Simulation summary

[GGA-PBEsol] Na2CuAs (space group Cmcm): cell volume V = 327.8 Å³, number of atoms in the cell = 16
[r2SCAN+U] TlAgPuBr5 (space group C2/c): conventional cell volume (Z = 4) = 1144 Å³, volume per atom = 35.76 Å³
[r²SCAN] TiTa3B8 (space group P6/mmm, #191): cell volume V = 107.5 Å³, number of formula units Z = 1, volume per atom = 8.960 Å³
[r²SCAN] CoNi9 (space group Cmc21): cell volume (40 atoms) = 424.4 Å³, volume per atom = 10.61 Å³
[GGA-PBE] ZnAl2Se4 (space group Fmm2, #42): unit cell volume = 690.8 Å³, number of formula units Z = 4
[r2SCAN+rVV10] h-BN: volume of the conventional unit cell = 35.34 Å³, number of formula units Z = 2, volume per atom = 8.834 Å³
[r²SCAN] LaZnAs (space group P3m1, #156): unit-cell volume = 69.67 Å³, number of atoms in the cell = 3, volume per atom = 23.22 Å³
[HSE] YCuTe2 (space group P-3m1, #164): unit cell volume (4 atoms) = 105.2 Å³
[GGA-PBEsol] FePd3B4 (space group Pm): unit cell volume = 76.51 Å³, number of formula units Z = 1
[optB88-vdW] GaAl3P3N (space group Pmm2, #25): cell volume (Z = 1) = 141.9 Å³
[r²SCAN] Sn2HfGeP4 (space group Cm): volume of the unit cell (Z = 2) = 421.0 Å³, volume per atom = 26.31 Å³
[r²SCAN] NbFe2 (space group Fd-3m, #227): unit cell volume (Z = 8) = 326.7 Å³